* RbP2N3S (P2_1): PBEsol, harmonic, at constant volume constant-volume heat capacity at 298 K (PBEsol, harmonic approximation) 116.2 J/(mol K)
* NaHF2 (R-3m): PET-OMAD-S (machine-learned potential) S_298.15 89.28 J/(mol K) [measured: standard entropy 90.9 J/(mol K) (298 K)]
* HfIrGe (Pnma), element: Ge: r²SCAN, harmonic upper bound over lower bound of the lowest forbidden phonon frequency range (DFT-r2SCAN, 1 if there is none) 1.28, r2SCAN ZPE 27.3 meV atom⁻¹, vibrational contribution to the entropy at 298 K using the r²SCAN functional 111.6 J/(mol K), germanium phonon band centre ωav (r2SCAN) 215 1/cm, ⟨F⟩_Ge (r²SCAN) 213 N/m, one-dimensional root-mean-square displacement of germanium at 0 K from r2SCAN 0.0362 Å
* ordered Hg0.5Zn0.5S (P3m1): PBEsol S_298.15 74.00 J/(mol K)
* CsKNaSb (F-43m), element: Na: PBEsol, harmonic ratio of upper to lower edge frequency of the lowest phonon band gap (PBEsol, 1 if no gap) 1.18, ZPE (PBEsol) 15.4 meV atom⁻¹, phonon entropy at 298 K calculated with the PBEsol functional 204.8 J/(mol K), PBEsol sodium phonon band center 108 1/cm, sodium mean force constant ⟨F⟩ calculated with PBEsol 17 N/m, one-dimensional root mean square displacement of sodium atoms at 0 K (PBEsol) 0.0888 Å
* CsCdSb (P6_3/mmc), element: Cs: PBEsol, harmonic, at constant volume constant-volume heat capacity at 298 K (PBEsol, harmonic approximation) 73.8 J/(mol K)
* BaB2Te4 (I422), element: Ba: PET-OMAD, harmonic (on a structure that the potential relaxed and DFT didn't) upper edge divided by lower edge of the lowest-frequency gap in the phonon spectrum computed with a machine-learning force field (1 without a gap) 2.81, MLIP zero-point energy E_ZPE 39.7 meV atom⁻¹, vibrational entropy at 298 K by a learned potential 259.0 J/(mol K), harmonic phonon heat capacity at 298 K calculated with a machine-learned potential 152.6 J/(mol K), Ba-projected average phonon frequency ⟨ω⟩ (ML potential) 80 1/cm, MLIP-predicted per-axis RMS thermal displacement of Ba atoms at 298 K 0.130 Å
* SrCd2Sb2 (P-3m1): PET-OMAD-S (machine-learned potential) minimum optical phonon frequency ω_min at the Γ point (imaginary modes negative) 42.65 1/cm, αV/3 (300 K) 17.27 ppm/°C, Grüneisen constant γ at 300 K 1.530, heat capacity Cp at 300 K 125.10 J/(mol K), S_298.15 242.40 J/(mol K)